DFT results

formula  space group  theory  result
As6Ca4Rh7  No. 229  r²SCAN  shear modulus μ 69.1 GPa; Young's modulus of elasticity 174 GPa; Poisson's coefficient ν 0.26; mass per unit volume 7.61 g/cc; bulk modulus 122 GPa; universal anisotropy index A^U 0.19
Ga2O9P2Rb2  No. 2  r²SCAN  shortest P–O distance 1.49 Å; shortest Ga–O distance 1.76 Å; shortest Rb–O distance 2.82 Å